Calculated properties

We ran r²SCAN on Bi$_{2}$CuIrO$_{8}$ (space group Cmmm) and found that its Curie temperature is 109 K, its mean field temperature is 136 K, its Curie Weiss temperature is 56 K and its magnon bandwidth is 188 meV.

When strontium ferromolybdate (Sr₂FeMoO₆) (space group C2/m, No. 12) is calculated with r²SCAN, the Curie temperature is 324 K, the mean field temperature is 413 K, the Curie Weiss temperature is 413 K and the magnon bandwidth is 77 meV. Experimentally, Sr2FeMoO6 (ordered double perovskite, I4/m) has a Curie temperature of 415 K (approximate value).

We ran r²SCAN on La8Co2N (space group C2/m) and found that its Curie temperature is 102 K, its mean field temperature is 128 K, its Curie Weiss temperature is 61 K and its magnon bandwidth is 421 meV.

We ran r²SCAN on Sc6Co5Cu (space group Immm) and found that its Curie temperature is 541 K, its mean field temperature is 688 K and its Curie Weiss temperature is 679 K.

When lithium chromate(V) (Li$_{3}$CrO$_{4}$) (space group P2$_{1}$2$_{1}$2$_{1}$) is calculated with r²SCAN+U, the Curie temperature is 29 K, the mean field temperature is 41 K, the Curie Weiss temperature is 41 K, the magnon bandwidth is 40 meV, the spin wave stiffness is 70 meV Å² and the exchange stiffness is 0.33 pJ/m.

When Ta$_{4}$CrRu$_{3}$ (space group P4/mmm) is calculated with r²SCAN, the Curie temperature is 109 K, the mean field temperature is 169 K, the Curie Weiss temperature is 169 K and the magnon bandwidth is 242 meV.

We ran r²SCAN+U on Li$_{4}$Mn$_{3}$V(PO$_{4}$)$_{4}$ (space group Pm) and found that its Curie temperature is 28 K, its mean field temperature is 47 K, its Curie Weiss temperature is -47 K, its magnon bandwidth is 8.1 meV, its spin wave stiffness is 87 meV Å² and its exchange stiffness is 0.23 pJ/m.

When TiCrRuAl (space group F-43m) is calculated with r²SCAN, the Curie temperature is 745 K, the mean field temperature is 967 K, the Curie Weiss temperature is 967 K, the magnon bandwidth is 280 meV, the spin wave stiffness is 485 meV Å² and the exchange stiffness is 10 pJ/m.

When La$_{3}$FeO$_{6}$ (space group Cmc2$_{1}$) is calculated with r²SCAN+U, the Curie temperature is 9.7 K, the mean field temperature is 15 K, the Curie Weiss temperature is 15 K, the magnon bandwidth is 2.8 meV, the spin wave stiffness is 6.3 meV Å² and the exchange stiffness is 0.08 pJ/m.